r2SCAN with HSE06 band edges gives a Zn vacancy defect (VZn) in orthorhombic ZnY2S4 (Pnma, No. 62) a 0–0 transition energy for electron capture starting from charge state -1 of 2.28 eV, a relaxation energy for electron capture in charge state -1 of 0.62 eV, an average phonon energy for electron capture in charge state -1 of 25 meV, a Huang–Rhys factor (lower bound) for electron capture in the -1 charge state of 25.0, a classical CC-diagram barrier to nonradiative electron trapping by a defect of charge -1 of 1.12 eV and a free-to-bound emission peak (radiative electron capture, initial q = -1) of 1.66 eV.
r2SCAN+rVV10 with HSE06 band edges gives Co on Dy's site in KDyS2 (R-3m) (remark: further charges may be stable) a 0–0 transition energy for electron capture starting from charge state +1 of 2.54 eV, a relaxation energy for electron capture in charge state +1 of 0.36 eV, an average phonon energy for electron capture in charge state +1 of 28 meV, a Huang–Rhys factor (lower bound) for electron capture in the +1 charge state of 12.8, a classical CC-diagram barrier to nonradiative electron trapping by a defect of charge +1 of 3.24 eV and a free-to-bound emission peak (radiative electron capture, initial q = +1) of 2.17 eV.
r2SCAN with HSE06 band edges predicts that a N antisite on the F site (NF) in orthorhombic Sr2BN2F (Pnma, No. 62) (remark: further charges may be stable) has a 0–0 transition energy for electron capture starting from charge state +1 of 2.45 eV.
r2SCAN+rVV10 with HSE06 band edges gives a Se vacancy defect (VSe) in monoclinic Si2Se3S (Cm, No. 8) (Wyckoff position 2a (0.12, 0, 0.35)) an E_ZPL (hole capture, initial charge -1) of 2.72 eV, a mean phonon energy ħω for hole capture at q = -1 of 26 meV and a luminescence peak if a centre of charge -1 captures a hole radiatively of 2.24 eV.
r2SCAN with HSE06 band edges gives substitutional Ta on the Si site (TaSi) in 4H-carborundum (Wyckoff position 2a (0, 0, 0)) (remark: further charges may be stable) an E_ZPL (hole capture, initial charge 0) of 2.35 eV, a reorganization energy for hole capture by the q = 0 defect of 0.34 eV, a mean phonon energy ħω for hole capture at q = 0 of 80 meV, a lower bound on the electron–phonon coupling strength (Huang–Rhys S) for hole capture at defect charge 0 of 4.2, a classical barrier ΔEb for non-radiative hole capture in the 0 charge state of 2.95 eV and a luminescence peak if a centre of charge 0 captures a hole radiatively of 2.00 eV.
r2SCAN with HSE06 band edges predicts that substitutional Mg on the Si site (MgSi) in alpha-trisilicon tetranitride (Wyckoff site 6c, atomic coordinates 0.09, 0.83, 0.29) (remark: further charges may be stable) has a 0–0 transition energy for electron capture starting from charge state -1 of 4.23 eV, a relaxation energy for electron capture in charge state -1 of 0.80 eV, an average phonon energy for electron capture in charge state -1 of 94 meV, a Huang–Rhys factor (lower bound) for electron capture in the -1 charge state of 8.5, a classical CC-diagram barrier to nonradiative electron trapping by a defect of charge -1 of 3.64 eV and a free-to-bound emission peak (radiative electron capture, initial q = -1) of 3.42 eV.
r2SCAN with HSE06 band edges predicts that a C vacancy defect (VC) in rhombohedral tetraaluminium tricarbide (R-3m, No. 166) (Wyckoff site 6c, atomic coordinates 0, 0, 0.22) (remark: further charges may be stable) has an E_ZPL (hole capture, initial charge +1) of 1.57 eV, a reorganization energy for hole capture by the q = +1 defect of 0.39 eV, a mean phonon energy ħω for hole capture at q = +1 of 60 meV, a lower bound on the electron–phonon coupling strength (Huang–Rhys S) for hole capture at defect charge +1 of 6.5, a classical barrier ΔEb for non-radiative hole capture in the +1 charge state of 0.88 eV and a luminescence peak if a centre of charge +1 captures a hole radiatively of 1.18 eV.
r2SCAN with HSE06 band edges predicts that Al on Ge's site in clinopyroxene CaZnGe2O6 (C2/c) (remark: further charges may be stable) has a 0–0 transition energy for electron capture starting from charge state 0 of 3.02 eV, a relaxation energy for electron capture in charge state 0 of 1.13 eV, an average phonon energy for electron capture in charge state 0 of 58 meV, a Huang–Rhys factor (lower bound) for electron capture in the 0 charge state of 19.4, a classical CC-diagram barrier to nonradiative electron trapping by a defect of charge 0 of 0.80 eV and a free-to-bound emission peak (radiative electron capture, initial q = 0) of 1.90 eV.
r2SCAN+rVV10 with HSE06 band edges predicts that interstitial La in LaSb3Te6 (P21/m) (remark: further charges may be stable) has a 0–0 transition energy for electron capture starting from charge state +2 of 0.61 eV, a relaxation energy for electron capture in charge state +2 of 0.27 eV, an average phonon energy for electron capture in charge state +2 of 11 meV, a Huang–Rhys factor (lower bound) for electron capture in the +2 charge state of 25.4, a classical CC-diagram barrier to nonradiative electron trapping by a defect of charge +2 of 0.10 eV and a free-to-bound emission peak (radiative electron capture, initial q = +2) of 0.34 eV.
r2SCAN with HSE06 band edges gives substitutional Li on the Zn site (LiZn) in monoclinic ZnCa5O6 (C2/m, No. 12) (remark: further charges may be stable) a 0–0 transition energy for electron capture starting from charge state 0 of 4.30 eV, a relaxation energy for electron capture in charge state 0 of 0.97 eV, an average phonon energy for electron capture in charge state 0 of 54 meV, a Huang–Rhys factor (lower bound) for electron capture in the 0 charge state of 18.1, a classical CC-diagram barrier to nonradiative electron trapping by a defect of charge 0 of 2.84 eV and a free-to-bound emission peak (radiative electron capture, initial q = 0) of 3.33 eV.
r2SCAN with HSE06 band edges gives Mn on Y's site in Ba2Y2O5 (C2/m) (remark: further charges may be stable) an E_ZPL (hole capture, initial charge -1) of 2.44 eV, a reorganization energy for hole capture by the q = -1 defect of 1.31 eV, a mean phonon energy ħω for hole capture at q = -1 of 45 meV, a lower bound on the electron–phonon coupling strength (Huang–Rhys S) for hole capture at defect charge -1 of 29.1, a classical barrier ΔEb for non-radiative hole capture in the -1 charge state of 0.24 eV and a luminescence peak if a centre of charge -1 captures a hole radiatively of 1.13 eV.
r2SCAN+rVV10 with HSE06 band edges gives Cr on Ge's site in δ-GeS2 (I41/acd) (remark: further charges may be stable) an E_ZPL (hole capture, initial charge -1) of 2.04 eV.